Computed values

Calculations on Pb$_{2}$MgPuO$_{8}$ in Cmmm, No. 65 with r2SCAN yield a cell volume per atom of 13.6 Å³ per atom.

Calculations on Sr$_{2}$GeSe$_{4}$(010) on top of LiAlGe(110) with r2SCAN+rVV10 yield a W$_{sep}$ of 0.721 J m-2, a shortest film–substrate distance of 2.58 Å and an interface dipole (ID) of -1.63 eV.

Calculations on Cs2NaBP2 in C2/m with r2SCAN+SOC yield an energy separation of the spin-split valence bands of 0.00 meV, a spin-splitting parameter α of the valence band of 0.00 eV Å, a conduction-electron spin splitting of 0.00 meV and a CB spin-splitting coefficient α of 0.00 eV Å.

Calculations on Ti$_{3}$TaNb$_{4}$ in Immm, No. 71 with r2SCAN yield a compression modulus of 147 GPa.

Calculations on YSc$_{4}$Pd$_{5}$ in P4/mmm, No. 123 with r2SCAN yield a ħω_p of 5.3 eV, an rms Fermi velocity √⟨v_F²⟩ of 0.62 ×10⁶ m/s, a logarithmic average phonon frequency ω$_{log}$ of 11 meV, an Allen–Dynes root-mean-square phonon frequency ω$_{2}$ of 15 meV, a product λ⟨ω²⟩ of electron-phonon coupling strength and mean-square phonon energy of 68 meV² and a phonon energy at 50% of the integrated e-ph coupling strength λ of 9.7 meV.

Calculations on V$_{\mathrm{O}}$ in BaTa$_{6}$O$_{16}$ in Amm2, No. 38 (2a site, fractional coordinates 0, 0, 0.19, growth limit where the defect forms most readily) with r2SCAN with HSE06 band edges (remark: further charges may be stable; By its imaginary polar vibration the perfect crystal would distort at 0 K, and these numbers are for the undistorted form) yield a formation energy for E$_{F}$ in the middle of the band gap of -1.04 eV.

With r2SCAN with HSE06 band edges, we obtain for Ni$_{\mathrm{Zn}}$ in ordered Cd$_{0.5}$Zn$_{0.5}$S in P$\bar{4}$m2, No. 115 a number of unpaired electrons per defect of charge +1 of 3, a number of unpaired electrons per defect of charge 0 of 2 and a number of unpaired electrons per defect of charge -1 of 1.

With r2SCAN+rVV10, we obtain for FeCo(110) on top of MoO$_{3}$(100) a shortest film–substrate distance of 1.92 Å and an interface dipole (ID) of -1.47 eV.

Experimentally, RbC8 (Fddd) has a formation enthalpy of -47.8 kJ/mol. Calculations on RbC8 in Fddd with HSE06+D3 yield an E$_{form}$ of -0.03 eV per atom.

Calculations on Rh$_{2}$SbO$_{6}$ in P4$_{2}$/mnm, No. 136 with r2SCAN yield a density of states at the Fermi level with spin-orbit coupling of 0.22 per eV per atom.

Calculations on Ba$_{5}$Ta$_{4}$O$_{15}$(0001) on top of TeO$_{2}$(101) with r2SCAN+rVV10 yield a W$_{sep}$ of 0.69 J m-2, a shortest film–substrate distance of 1.92 Å and an interface dipole (ID) of -0.93 eV.

Calculations on C6H4N10S2Zn in C2/c with r2SCAN+rVV10 yield a C11 of 16.4 GPa, a C12 of 11.7 GPa, a C13 of 4.9 GPa, a C22 of 29.0 GPa, a C23 of 23.4 GPa and a C33 of 62.2 GPa.

Calculations on Mg$_{2}$Mo$_{3}$O$_{8}$ in P6$_{3}$mc, No. 186 (calculated at 600 K) with r2SCAN+U yield a wavenumber below which vibrational modes carry 50% of the heat current of 84 cm^-1 and a wavenumber below which vibrational modes carry 90% of the heat current of 159 cm^-1.

With r2SCAN+rVV10, we obtain for Ta$_{2}$CSe$_{2}$ in R$\bar{3}$m, No. 166 (remark: metallic, and in good metals electrons carry most of the heat) a Pugh ratio (K/G) of 1.71, a longitudinal wave speed c$_{L}$ of 3.47 km/s, a S-wave velocity V$_{S}$ of 1.99 km/s, a Debye velocity of 2.21 km/s, a characteristic Debye temperature Θ of 254 K and a minimum lattice thermal conductivity κ$_{min}$ of 0.62 W/m-K.

With PBEsol, we obtain for NbRu$_{2}$Ti in Fm$\bar{3}$m, No. 225 an E$_{form}$ of -0.46 eV per atom.

With r2SCAN with HSE06 band edges, we obtain for S$_{\mathrm{i}}$ in PbFCl-type NdSF (at the chemical potential limit most favorable to the defect) a ΔE$_{f}$(q = +2) with the Fermi energy at the VBM of 1.80 eV, a ΔE$_{f}$(q = +1) with the Fermi energy at the VBM of 2.45 eV and a ΔE$_{f}$(q = 0) with the Fermi energy at the VBM of 3.15 eV.

Calculations on a N$_{\mathrm{O}}$-V$_{\mathrm{Y}}$ pair in cubic yttrium oxide with r2SCAN (remark: N_O–v_Y(-4) may not be converged) yield a complex binding energy for (N$_{\mathrm{O}}$-V$_{\mathrm{Y}}$)$^{-4}$ from N$_{\mathrm{O}}^{-1}$ + V$_{\mathrm{Y}}^{-3}$ (energy cost of separating the pair) of -1.51 eV.

With r2SCAN, we obtain for Ba$_{2}$GaSi in Amm2, No. 38 a DOS near E$_{F}$ (about ±0.2 eV) of 0.681 states/eV per atom, an average band velocity magnitude at E$_{F}$ of 2.488 10⁵ m/s, an intraband plasma frequency ω$_{p}$ (isotropic average) of 2.088 eV and a direction-averaged ρλ of 31.53 10⁻¹⁶ Ω m².

With r2SCAN, we obtain for Cs2RuO2F4 in C2/m an average partial charge on cesium by Bader partitioning of 0.94 e, an average partial charge on ruthenium by Bader partitioning of 2.39 e, an average partial charge on oxygen by Bader partitioning of -0.73 e and an average partial charge on fluorine by Bader partitioning of -0.70 e.

With r2SCAN, we obtain for ZrGe$_{2}$ (zirconium digermanide) in Cmcm, No. 63 (calculated at 600 K) a wavenumber below which vibrational modes carry 50% of the heat current of 113 cm^-1 and a wavenumber below which vibrational modes carry 90% of the heat current of 171 cm^-1.

Calculations on NaTbGeO$_{4}$ in Pnma, No. 62 (calculated at 300 K) with r2SCAN yield a percentage ratio of third-order to harmonic forces under classical thermal sampling of 16, a Γ$_{4ph}$ as a percentage of Γ$_{total}$ for heat-carrying phonons of 5 and a percentage contribution of tunneling to thermal conductivity of 7.

Calculations on neutral V$_{\mathrm{Ga}}$ in Ga$_{2}$TeSe$_{2}$ in I4$_{1}$md, No. 109 (gallium chemical potential at its upper limit) with r2SCAN+rVV10 yield an unrelaxed defect formation energy of 4.26 eV and a change in total magnetic moment of 1 Bohr magnetons.

With r2SCAN, we obtain for Mg$_{5}$Ga$_{4}$Al$_{4}$ in I4/m, No. 87 a reflectance at a wavelength of 450 nm of 77 %, a reflectance at a wavelength of 550 nm of 75 %, a reflectance at a wavelength of 633 nm of 69 % and a reflectance at a wavelength of 650 nm of 70 %.

With r2SCAN, we obtain for Hf$_{4}$C$_{3}$N in Pm$\bar{3}$m, No. 221 a ħω_p of 5.0 eV, an rms Fermi velocity √⟨v_F²⟩ of 0.86 ×10⁶ m/s, a D(E$_{F}$) including both spins of 0.16 per eV per atom, a dimensionless electron–phonon coupling (EPC) strength λ of 0.34, a transport EPC parameter of 0.40 and an energy below which phonons contribute 50% of the transport coupling constant λ$_{tr}$ of 56 meV.

Calculations on K$_{2}$CaThSe$_{4}$ in P2/m, No. 10 with r2SCAN+SOC yield a SO split-off energy of 0.30 eV, an energy separation of the spin-split valence bands of 0.00 meV, a spin-splitting parameter α of the valence band of 0.00 eV Å, a conduction-electron spin splitting of 0.00 meV and a CB spin-splitting coefficient α of 0.00 eV Å.

With r2SCAN, we obtain for Dy$_{3}$NSe$_{3}$ in Pnma, No. 62 a shortest Dy–N bond length of 2.17 Å and a shortest Dy–Se bond length of 2.81 Å.

Calculations on MgSnP2O7 in P-1 with r2SCAN yield a conduction-band density-of-states effective mass of 2.2 m0, a N$_{c}$ at 300 K of 8.3e+19 per cm³, an E$_{CB2}$ − E$_{CB1}$ of 0.28 eV, a hole eff. mass of 2.3 m0, a valence-band density-of-states effective mass of 2.3 m0 and a valence-band effective DOS at 300 K of 8.8e+19 per cm³.

Calculations on Mg$_{2}$SnBi in P1, No. 1 with r2SCAN+rVV10 yield an E$_{form}$ of -0.15 eV per atom.

With vdW-DF3-opt1, we obtain for NbW2Ge2Si4 in Fmm2 an E$_{form}$ of -0.26 eV per atom.

With r2SCAN, we obtain for PaC in Fm-3m a lightness (L*) of 67, a CIELAB red-green coordinate a* of 1, a CIELAB yellow-blue coordinate b* of 0.00 and a chroma in the CIE L*a*b* colour space of 1.

With r2SCAN, we obtain for the (111) surface of PtAlSi in F-43m an E$_{surf}$ of 1.28 J m-2.

Calculations on EuOBr (europium oxybromide) in P4/nmm, No. 129 ([001] axis strained uniaxially by +2.4%) with MGGAC yield a magnetic moment per atom of 2.00 μB per atom.